Simulation summary

We ran r²SCAN on Ba5HgGe2 (I4/mcm) and found that its volume is 40.5 Å³/atom.
We ran r²SCAN linear response on CsIr(PO4)2 (C2/m) and found that its Curie-Weiss temperature by linear response is -252 K.
We ran GGA-PBEsol on hcp Zn and found that its density of states within about 0.2 eV of the Fermi level is 0.200 states/eV per atom, its mean Fermi velocity is 13.71 10⁵ m/s, its Drude plasma energy (mean over directions) is 9.096 eV, its Drude plasma energy (in the basal plane) is 8.079 eV, its Drude plasma energy (along c) is 10.85 eV and its resistivity times mean free path, ρλ (mean over directions) is 9.449 10⁻¹⁶ Ω m². In experiments on Zn (P63/mmc), the plasma energy is 10 eV.
We ran mBJ on Si substituting for As in Tl3AsS3 (R3m) (1 in 4) and found that its calculated widest gap near the Fermi level is 1.285 eV and its calculated gap between filled and empty levels is 0.000 eV.
We ran HSE on Ba3AsN (P63/mmc) and found that its calculated band gap is 1.53 eV.
When palmierite-type Sr3(PO4)2 is calculated with r²SCAN, the calculated band gap is 6.45 eV.
When KCd6(P3O10)(P2O7)2 (P21/m) is calculated with r²SCAN, the density is 4.48 g/cm³, the energy above competing phases is -1 meV/atom and the cohesive energy is 4.79 eV/atom.
We ran r²SCAN on PbHfO3 (I4cm) and found that its density is 10.20 g/cm³ and its cohesive energy is 6.29 eV/atom.
When Ir2O2(BO3) (C2/c) is calculated with GGA-PBEsol, the density is 10.26 g/cm³ and the states at Fermi level is 0.49 per eV per atom.
We ran r²SCAN on Rh9Cu (R-3m) and found that its magnetic moment is 0.00 μB/atom.
When VMoCo2B6 (Amm2) is calculated with GGA-PBE, the formation energy is -0.49 eV/atom.
When Ca2Ag3Zn14 (R3m) is calculated with r²SCAN, the density is 7.02 g/cm³, the cohesive energy is 1.95 eV/atom and the states at Fermi level is 0.30 per eV per atom.
When Be(CN)2 (P-43m) is calculated with r²SCAN, the density is 1.34 g/cm³, the energy above competing phases is 342 meV/atom and the cohesive energy is 5.86 eV/atom.
We ran vdW-DF-cx on As2Te2Se (R-3m) and found that its density is 6.23 g/cm³.
We ran GGA-PBE on U3Cu3P4 (I-43d) and found that its density is 9.77 g/cm³, its energy above competing phases is 347 meV/atom, its cohesive energy is 4.68 eV/atom and its states at Fermi level is 1.88 per eV per atom.
When ScMgP8 (P-1) is calculated with GGA-PBEsol, the volume is 19.1 Å³/atom.
We ran PBEsol on HSE06 bands with spin–orbit coupling on wurtzite ZnO (P63mc) ((0001) in-plane biaxial strain of -1.5%) and found that its electron mobility at 300 K (mean over directions) is 312.2 cm²/(V s), its electron mobility at 300 K (in the strained plane, on average) is 326.1 cm²/(V s) and its electron mobility at 300 K (normal to the strained plane) is 284.5 cm²/(V s). In experiments on unstrained ZnO (wurtzite, P63mc), the electron mobility is 200 cm²/(V s) (bulk).
When wurtzite MgSe (at 6 GPa) is calculated with PET-OMat-S (machine-learned potential), the mean lattice thermal conductivity at 300 K is 7.728 W/(m K), the lattice thermal conductivity across the c axis at 300 K is 7.105 W/(m K), the lattice thermal conductivity along the c axis at 300 K is 8.974 W/(m K) and the mean lattice thermal conductivity at 300 K with a single isotope of each element is 8.034 W/(m K).
When AlIn3Sb4 at −1% strain is calculated with GGA-PBEsol, the energy above the binaries is 4.7 meV per atom.
When a 2D slab of BiSbTe3 (R3m) (2L) is calculated with PBE+D3(BJ), the cleavage energy is 0.47 J/m2.
When Ag2InGaS4 (I-4) (-0.8% uniaxial strain along [001]) is calculated with GGA-PBE, the calculated smallest direct gap is 0.629 eV.
When a 2D slab of orthorhombic GeS (2L) is calculated with rev-vdW-DF2, the cleavage energy is 0.53 J/m2.
When a 2D slab of ordered In0.5Ga0.5S0.5Se0.5 is calculated with HSE06@PBE, the calculated smallest direct gap is 2.092 eV.
We ran r²SCAN+U on TiVF7 (Imma) and found that its formation energy is -3.37 eV/atom.
We ran r²SCAN on LiCo7 (Im-3m) and found that its density is 7.99 g/cm³, its cohesive energy is 4.30 eV/atom and its states at Fermi level is 0.60 per eV per atom.
We ran r²SCAN, with faces that a learned potential relaxed and DFT didn't on CsZr2AsTe2 (P-3m1) (face: (0 0 1)) and found that its formation energy of a 5 nm particle, from slabs that a learned potential relaxed and DFT didn't is -1.111 eV per atom.
When Ni3PtBe4 (Im-3m) is calculated with r²SCAN (remark: the magnetic order is undecided), the magnetic moment is 0.04 μB/atom.
We ran mBJ on Cd substituting for Na in NaCrSe2 (R-3m) (1 in 7) and found that its net spin moment of the cell is 22 μB and its largest spin moment on one atom is 3.002 μB.
When CuBaAs (P-6m2) is calculated with SevenNet-0 (machine-learned potential) (remark: without LO-TO splitting), the highest zone-center phonon is 129 cm-1.
When Bi2ScGaO6 (R3) is calculated with r²SCAN+rVV10, the density is 8.19 g/cm³, the energy above competing phases is 24 meV/atom and the cohesive energy is 5.08 eV/atom.
We ran GGA-PBEsol on ordered Ge0.5Si0.5C (R3m) ((0001) in-plane biaxial strain of +1%) and found that its lowest optical phonon at the zone centre (negative if imaginary) is 162.6 cm⁻¹, its mean lattice thermal conductivity at 300 K is 163.9 W/(m K), its lattice thermal conductivity across the c axis at 300 K is 189.1 W/(m K), its lattice thermal conductivity along the c axis at 300 K is 113.6 W/(m K) and its mean lattice thermal conductivity at 300 K with a single isotope of each element is 210.8 W/(m K).
We ran r²SCAN on Sn2(PO4)Cl (Ama2) and found that its density is 4.28 g/cm³, its energy above competing phases is -9 meV/atom and its cohesive energy is 4.66 eV/atom.